First-principles data

Y3Ru4Sb [R-3m, no. 166] by GGA-PBEsol -> unit-cell volume (hexagonal axes, 24 atoms) 432.6 Å³
CuZnPu2O8 [Cmmm, no. 65] by r2SCAN+U -> unit-cell volume (Z = 2) 292.6 Å³
Ba3Tm2O5F2 [I4/mmm, no. 139] by r2SCAN meta-GGA -> unit-cell volume 419.3 Å³, number of atoms in the cell 24
HfW7 [C2/m] by r2SCAN meta-GGA -> unit-cell volume 261.8 Å³, number of atoms in the cell 16
Fe2Rh4ZnGa [P4/mmm, no. 123] by r2SCAN meta-GGA -> unit-cell volume 106.5 Å³, number of formula units Z 1
Hg4Sn4S2Te5Se [P2/m] by GGA-PBEsol -> unit cell volume (16 atoms) 423.2 Å³
Hg3Zn2Se5 [R3m] by r2SCAN meta-GGA -> unit cell volume (hexagonal axes) 801.3 Å³, number of atoms in the cell 30
SnMgS2 [I-42d, no. 122] by HSE06 hybrid DFT -> unit cell volume (Z = 4) 444.4 Å³
SrPb(CO3)2 [Pm, no. 6] by r2SCAN meta-GGA -> volume of the unit cell (10 atoms) 136.5 Å³, volume per atom 13.65 Å³
MgRuNi2C [P4/mmm] by MACE-MPA-0 (machine-learned potential) -> unit-cell volume (Z = 1) 58.79 Å³
pyrite-type OsS2 [Pa-3, no. 205] by optB86b-vdW -> cell volume V (Z = 4) 180.4 Å³
In2TeSe [R3m, no. 160] by DFT-LDA -> unit-cell volume (hexagonal axes) 374.5 Å³, number of formula units Z 3, volume per atom 31.21 Å³
Fe2CoNi [P4/mmm] by GGA-PBE -> cell volume V 46.20 Å³, number of atoms in the cell 4, volume per atom 11.55 Å³
ZrSi2O6 [C222, no. 21] by GGA-PBE -> cell volume V 315.6 Å³, number of atoms in the cell 18
hcp Ag by PET-OMAD-S (machine-learned potential) -> unit cell volume (2 atoms) 33.28 Å³
SnCdSeTe [Pm] by DFT-LDA -> unit-cell volume 210.6 Å³, number of formula units Z 2
KLaIrH5 [P4/nmm, no. 129] by r2SCAN meta-GGA -> volume of the conventional unit cell 234.7 Å³, number of atoms in the cell 16, volume per atom 14.67 Å³
Mn3Cu2IrSi6 [C2/m, no. 12] by r2SCAN-L -> cell volume V 280.0 Å³, number of atoms in the cell 24
YCoSn2 [Immm, no. 71] by r2SCAN meta-GGA -> conventional cell volume (32 atoms) 685.1 Å³
Be2(BF4)F3 [C2, no. 5] by r2SCAN meta-GGA -> unit cell volume 251.6 Å³, number of atoms in the cell 20
In2AuAlSb2P2 [P1, no. 1] by r2SCAN meta-GGA -> unit cell volume (Z = 1) 210.5 Å³
MgFeSe2 [Cm, no. 8] by GGA-PBE -> cell volume 600.8 Å³, number of atoms in the cell 24, volume per atom 25.04 Å³
AlBP2 [R3m, no. 160] by PET-OMat-S (machine-learned potential) -> cell volume (hexagonal axes, Z = 3) 194.0 Å³
Cu2MnHfS4 [P21/c, no. 14] by r2SCAN+rVV10 -> cell volume V (Z = 4) 563.5 Å³, volume per atom 17.61 Å³
NiRuGa2 [Fm-3m, no. 225] by r2SCAN meta-GGA -> unit cell volume (16 atoms) 204.3 Å³, volume per atom 12.77 Å³
Li2InGaSi2Te2Se6 [P1, no. 1] by r2SCAN+rVV10 -> conventional cell volume 377.6 Å³, number of atoms in the cell 14
V5Ru3 [Cmmm, no. 65] by r2SCAN meta-GGA -> volume of the unit cell (Z = 2) 211.7 Å³, volume per atom 13.23 Å³
MgSi2O4 [Imma] by MACE-MPA-0 (machine-learned potential) -> unit-cell volume (28 atoms) 306.0 Å³
B3 ZrC by GGA-PBEsol -> unit cell volume (Z = 4) 128.7 Å³
Ga7AlN8 [P-4m2, no. 115] by GFN1-xTB (tight binding) -> cell volume V 205.3 Å³, number of formula units Z 1
In3SeBr7 [P3m1] by r2SCAN+rVV10 -> unit-cell volume 327.1 Å³, number of atoms in the cell 11
Ca2MgTl4Al2 [P-1, no. 2] by GGA-PBEsol -> unit cell volume 222.3 Å³, number of formula units Z 1, volume per atom 24.71 Å³